Simulation summary

Within r²SCAN, NbPt9In2 (P4/mmm) is found to have an unscreened Drude plasma energy of 2.85 eV, a lowest plasmon excitation energy of 23.22 eV, a solar absorptance α_s (opaque) of 39 %, a visible light transmittance of a 10 nm film of 10 %, a spectral extent of optical hyperbolicity of 0.00 eV and a mean imaginary part of the interband dielectric function from 800 to 2500 nm of 38.

Within r²SCAN, Pd2 Sc1 Y1 (P4/mmm) is found to have an unscreened Drude plasma energy of 6.17 eV, a lowest plasmon excitation energy of 10.90 eV, a −Re(ε)/Im(ε) at a wavelength of 633 nm of 0.86, a solar absorptance α_s (opaque) of 39 %, a visible light transmittance of a 10 nm film of 53 % and a spectral extent of optical hyperbolicity of 0.00 eV.

Within r²SCAN, Ba2Pt6ZnAs (C2/m) is found to have an unscreened Drude plasma energy of 3.06 eV, a smallest principal Drude plasma energy ħω_p of 1.84 eV, a lowest plasmon excitation energy of 11.41 eV, a solar absorptance α_s (opaque) of 48 %, a visible light transmittance of a 10 nm film of 24 % and a spectral extent of optical hyperbolicity of 0.00 eV.

HfTiBiP (P-3m1) was studied in r²SCAN, where its unscreened Drude plasma energy equals 2.32 eV, its smallest principal Drude plasma energy ħω_p equals 2.14 eV, its lowest plasmon excitation energy equals 18.36 eV, its solar absorptance α_s (opaque) equals 47 %, its visible light transmittance of a 10 nm film equals 27 % and its spectral extent of optical hyperbolicity equals 0.00 eV.

Within r²SCAN, Bi2 Hg1 Np1 O8 (Cmmm) is found to have an unscreened Drude plasma energy of 1.97 eV, a smallest principal Drude plasma energy ħω_p of 1.74 eV, a lowest plasmon excitation energy of 10.24 eV, a solar absorptance α_s (opaque) of 76 %, a visible light transmittance of a 10 nm film of 73 % and a spectral extent of optical hyperbolicity of 0.00 eV.

Cu1 Ni1 Rh4 (P4/mmm) was studied in r²SCAN, where its unscreened Drude plasma energy equals 6.21 eV, its smallest principal Drude plasma energy ħω_p equals 5.48 eV, its lowest plasmon excitation energy equals 8.73 eV, its −Re(ε)/Im(ε) at a wavelength of 633 nm equals 0.86, its solar absorptance α_s (opaque) equals 22 % and its visible light transmittance of a 10 nm film equals 13 %.

Ca1 Mg1 Zn1 (Pbcm) was studied in r²SCAN, where its unscreened Drude plasma energy equals 3.74 eV, its smallest principal Drude plasma energy ħω_p equals 3.44 eV, its lowest plasmon excitation energy equals 10.81 eV, its −Re(ε)/Im(ε) at a wavelength of 633 nm equals 1.5, its solar absorptance α_s (opaque) equals 24 % and its visible light transmittance of a 10 nm film equals 35 %.

Ba3 Sn4 Zn4 (Immm) was studied in r²SCAN, where its unscreened Drude plasma energy equals 2.48 eV, its smallest principal Drude plasma energy ħω_p equals 1.14 eV, its lowest plasmon excitation energy equals 10.77 eV, its solar absorptance α_s (opaque) equals 50 %, its visible light transmittance of a 10 nm film equals 20 % and its spectral extent of optical hyperbolicity equals 0.20 eV.

Al1 Ru2 W1 (Fm-3m) was studied in r²SCAN, where its unscreened Drude plasma energy equals 3.99 eV, its lowest plasmon excitation energy equals 20.43 eV, its solar absorptance α_s (opaque) equals 49 %, its visible light transmittance of a 10 nm film equals 16 % and its mean imaginary part of the interband dielectric function from 800 to 2500 nm equals 17.

Within r²SCAN, Si1 Zr3 (I4/mmm) is found to have an unscreened Drude plasma energy of 4.23 eV, a smallest principal Drude plasma energy ħω_p of 3.52 eV, a lowest plasmon excitation energy of 16.58 eV, a −Re(ε)/Im(ε) at a wavelength of 633 nm of 0.10, a solar absorptance α_s (opaque) of 39 % and a visible light transmittance of a 10 nm film of 22 %.

Within r²SCAN, Cu7 Hf6 Zn16 (Fm-3m) is found to have an unscreened Drude plasma energy of 2.55 eV, a lowest plasmon excitation energy of 14.66 eV, a −Re(ε)/Im(ε) at a wavelength of 633 nm of 0.22, a solar absorptance α_s (opaque) of 37 %, a visible light transmittance of a 10 nm film of 23 % and a mean imaginary part of the interband dielectric function from 800 to 2500 nm of 51.

Ga1 Hf1 Sc2 (P4/mmm) was studied in r²SCAN, where its unscreened Drude plasma energy equals 3.85 eV, its smallest principal Drude plasma energy ħω_p equals 2.72 eV, its lowest plasmon excitation energy equals 7.26 eV, its −Re(ε)/Im(ε) at a wavelength of 633 nm equals 0.17, its solar absorptance α_s (opaque) equals 43 % and its visible light transmittance of a 10 nm film equals 28 %.